Simulation summary

* α-O8P2Zn3 [No. 15]: DFT (r2SCAN) avg. on-site spring constant k of Zn 189 N/m, avg. on-site spring constant k of P 1014 N/m, avg. on-site spring constant k of O 356 N/m
* CrMn2O6Sb [No. 14]: r²SCAN+U avg. on-site spring constant k of Mn 134 N/m, avg. on-site spring constant k of Cr 327 N/m, avg. on-site spring constant k of Sb 577 N/m, avg. on-site spring constant k of O 212 N/m